{"formula": "monoclinic TlCaTaS4", "sg": "P2_1/m", "xc": "r2SCAN+rVV10", "unit cell volume [Å³]": 375.9, "number of formula units Z": 2, "volume per atom [Å³]": 26.85}
{"formula": "orthorhombic NaBC2O6", "sg": "C222_1", "xc": "r2SCAN meta-GGA", "unit cell volume (Z = 4) [Å³]": 464.8}